Computed values

Compound & Space group & System & Method & Remark & Result \\
\hline
La₂HfSe₅ & Pnma, orthorhombic & - & r2SCAN & - & electron mass (along b) 0.70 m_e; electron mass (along c) 0.77 m_e; electron mass (along a) 0.93 m_e \\
Ca4Ru & Ibam & - & r²SCAN+rVV10 & - & nearest neighbours (Ca–Ru) 2.89 Å \\
Sr₂Sb₂Te & I4/mmm, tetragonal & - & r²SCAN+rVV10 & - & width of hyperbolic range 1.95 eV; mean interband ε2 from 800 to 2500 nm 5.8 \\
C₁₃H₁₀F₂N₂O₃ & P1̄, triclinic & - & r²SCAN+rVV10 & - & mean Bader basin volume (C) 9.2 Å³; mean Bader basin volume (H) 5.1 Å³; mean Bader basin volume (O) 17.6 Å³; mean Bader basin volume (N) 15.7 Å³; mean Bader basin volume (F) 14.4 Å³ \\
BaZr₂O₅ & C2/m, monoclinic & - & r2SCAN & - & elastic constant (C46) -12.8 GPa \\
La₂AuO₄ & I4/mmm, tetragonal & - & r2SCAN & has imaginary modes & most imaginary phonon frequency -130 cm-1 \\
Na(CH₄ON₂)Cl·H₂O & C2, monoclinic & - & r²SCAN+rVV10 & - & mean Bader charge (Na) 0.89 e; mean Bader charge (C) 2.04 e; mean Bader charge (O) -1.30 e; mean Bader charge (N) -1.32 e; mean Bader charge (H) 0.51 e; mean Bader charge (Cl) -0.79 e \\
Rb3Ag2CoF9 & C2/m & - & r²SCAN+U & - & site moments (Ag) -0.25 μB; site moments (Co) 3.07 μB \\
monoclinic Li₂SnO₃ & - & - & r2SCAN & - & energy of formation -2.06 eV/atom \\
HfAg₉ & C2/m, monoclinic & - & r2SCAN & - & absorption of a small sphere in water (400 to 700 nm) 18 μm²/μm³; absorption of a small sphere in water (700 to 1350 nm) 4.3 μm²/μm³ \\
Sr₃In₄Bi₄ & Immm, orthorhombic & - & r²SCAN+rVV10 & metallic, and in good metals electrons carry most of the heat & bulk over shear modulus 3.62; longitudinal sound speed 2.67 km/s; transverse sound speed 1.20 km/s; mean sound speed 1.35 km/s; Debye temperature 126 K; minimum lattice thermal conductivity 0.27 W/(m K) \\
Si₁₋ₓGeₓ (x = 0.255) & Fd3̄m, cubic & substitutionally disordered alloy & HSE06 & - & computed band gap with spin-orbit coupling 1.05 eV; computed gap bowing 0.18 eV \\
CaCo2GeC & Cmcm & - & r2SCAN & - & electrons per atom (filled shells, Co 3d) 7.9; band centre from the Fermi level (filled shells, Co 3d) -2.06 eV; electrons per atom (filled shells, Ge 4s) 1.5; band centre from the Fermi level (filled shells, Ge 4s) -9.26 eV; electrons per atom (filled shells, Ge 4p) 3.3; band centre from the Fermi level (filled shells, Ge 4p) -3.35 eV \\
PbPuTiO₆ & P3̄1c, trigonal & - & r2SCAN & - & effective density of valence states at 300 K 3.2e+19 per cm³; distance to the next valence band of its spin 0.00 eV; distance to the valence top of the other spin 0.71 eV \\
MgZrNi4 & F-43m & - & r2SCAN & - & plasma energy 2.7 eV; root mean square Fermi speed 0.29 ×10⁶ m/s; coupling weighted logarithmic mean phonon energy 19 meV; coupling weighted root mean square phonon energy 22 meV; lambda times mean square phonon energy 66 meV²; phonon energy below which half of lambda lies 18 meV \\
Y₄SbAsS₂ & P2/m, monoclinic & - & r2SCAN & - & elastic constant (C11) 148 GPa; elastic constant (C12) 42.4 GPa; elastic constant (C13) 55.3 GPa; elastic constant (C22) 148 GPa; elastic constant (C23) 55.9 GPa; elastic constant (C33) 134 GPa \\
Ba₁₁Cd₈Bi₁₄ & C2/m, monoclinic & - & Meep, on r²SCAN & - & wire-grid extinction ratio at 365 nm 29.6 dB; wire-grid transmittance at 365 nm 66 % \\
TaNiSi & C2/m, monoclinic & - & r2SCAN & - & energy of formation -0.62 eV/atom \\
KYHgS₃ & Cmcm, orthorhombic & - & r²SCAN+rVV10 & - & computed least direct gap 2.24 eV; computed band gap with spin-orbit coupling 2.22 eV \\
cubic GaSb(110)/monoclinic CuNbO₃(110) interface & - & - & r²SCAN+rVV10 & - & work of separation 0.728 J/m²; shortest distance across 1.92 Å; interface dipole -0.684 eV \\
Ag3ThI8 & R-3m & - & HSE06 & - & computed gap of one spin 3.30 eV \\
V₄InGaC₂(112̄0) surface & P6̄m2, hexagonal & 5.9 Å thick layer & PBEsol & - & density of states within about 0.2 eV of the Fermi level 0.675 states/eV per atom \\
Rb₃BiU₃Se₈ & R3̄m, rhombohedral & - & r²SCAN+rVV10 & - & site moments (U) 2.46 μB \\
Cs₂Tl₃InBr₆ & C2/m, monoclinic & - & r²SCAN+rVV10 & - & field gradient Vzz (Cs) -2.03 ×10²¹ V/m²; field gradient's asymmetry (Cs) 0.67; quadrupole coupling size (Cs) 0.169 MHz; highest NQR line (Cs) 0.034 MHz; field gradient Vzz (In) -2.11 ×10²¹ V/m²; field gradient's asymmetry (In) 0.19 \\